DFT results

[DFT (r2SCAN)] Al₃CuNi (P2₁/m, monoclinic): total magnetic moment per atom = 0.00 μB/atom
[r2SCAN+rVV10] Pd₂CaI₆ (C2/m, monoclinic): total magnetic moment per atom = 0.00 μB/atom
[r2SCAN+rVV10] NbTeI (Cm): total magnetic moment per atom = 0.00 μB/atom
[DFT (r2SCAN)] FeAuSe2 (I-42d): total magnetic moment per atom = 0.00 μB/atom
[r2SCAN+rVV10] Al₂SrC₂ (P3̄m1, trigonal): total magnetic moment per atom = 0.00 μB/atom
[DFT-PBE] AlSbO₃ (P3̄1m, trigonal): total magnetic moment per atom = 0.00 μB/atom
[DFT (r2SCAN)] ordered Cs₀.₅Li₀.₅Cl (P4/nmm, tetragonal): total magnetic moment per atom = 0.00 μB/atom
[r2SCAN+rVV10] NaPd4P2 (P4/nmm): total magnetic moment per atom = 0.00 μB/atom
[DFT-PBEsol] magnesium iron hydride (Fm3̄m, cubic): total magnetic moment per atom = 0.00 μB/atom
[DFT (r2SCAN)] NdRbTe₄ (P4/nbm, tetragonal) (remark: 4f moments left out): total magnetic moment per atom = 0.00 μB/atom
[DFT (r2SCAN)] BeZrSiAs (P4/nmm, tetragonal): total magnetic moment per atom = 0.00 μB/atom
[DFT (r2SCAN)] MgMoB4 (P6/mmm): total magnetic moment per atom = 0.00 μB/atom
[r2SCAN+rVV10] ThTe₅ (Cmcm, orthorhombic): total magnetic moment per atom = 0.00 μB/atom
[DFT (r2SCAN)] Tb3CuSnSe7 (P63) (remark: 4f moments left out): total magnetic moment per atom = 0.00 μB/atom
[revTPSS] PrSrBaSbO₆ (F4̄3m, cubic): total magnetic moment per atom = 0.20 μB/atom
[DFT (r2SCAN)] SnPdAc (P6̄m2, hexagonal): total magnetic moment per atom = 0.00 μB/atom
[r2SCAN+rVV10] CdCs₂Te₂ (Ibam, orthorhombic): total magnetic moment per atom = 0.00 μB/atom
[r2SCAN+D4] Ti₂Xe₃F₁₄ (P1̄, triclinic): total magnetic moment per atom = 0.00 μB/atom
[DFT-PBE] silver tetrachloropalladate (Cmce, orthorhombic): total magnetic moment per atom = 0.00 μB/atom
[DFT-PBEsol] AlYSi (Cmcm, orthorhombic): total magnetic moment per atom = 0.00 μB/atom
[r2SCANh] VCr₂O₆ (Pna2₁, orthorhombic): total magnetic moment per atom = 0.56 μB/atom
[DFT (r2SCAN)] Pt₂Mn₂SbTe (P4̄m2, tetragonal): total magnetic moment per atom = 1.51 μB/atom
[rev-vdW-DF2] Cu₂Sr₃O₄Br₂ (I4/mmm, tetragonal): total magnetic moment per atom = 0.00 μB/atom
[DFT (r2SCAN)] pyrochlore yttrium dititanate (Fd3̄m, cubic): total magnetic moment per atom = 0.00 μB/atom